Simulation summary

O8TlV3 in P21/m, monoclinic, temperature: 300 by Boltzmann equation in the hybrid HSE06 => mean lattice thermal conductivity at 300 K by the Boltzmann equation in HSE06 0.96 W/(m K), lattice thermal conductivity in its worst direction at 300 K by the Boltzmann equation in HSE06 0.33 W/(m K), ratio of the best direction's lattice thermal conductivity to the worst's at 300 K by the Boltzmann equation in HSE06 4.20, mean width of the phonons, as a share of their frequency, at 300 K by the Boltzmann equation in HSE06 4.28 %, share of the lattice thermal conductivity that is tunnelling between modes at 300 K by the Boltzmann equation in HSE06 34.09 %
ordered Ga0.5Al0.5Sb in R3m, rhombohedral, temperature: 300 by Boltzmann equation in the hybrid HSE06 => mean lattice thermal conductivity at 300 K by the Boltzmann equation in HSE06 43.25 W/(m K), lattice thermal conductivity in its worst direction at 300 K by the Boltzmann equation in HSE06 41.52 W/(m K), ratio of the best direction's lattice thermal conductivity to the worst's at 300 K by the Boltzmann equation in HSE06 1.06, mean width of the phonons, as a share of their frequency, at 300 K by the Boltzmann equation in HSE06 0.36 %, share of the lattice thermal conductivity that is tunnelling between modes at 300 K by the Boltzmann equation in HSE06 0.12 %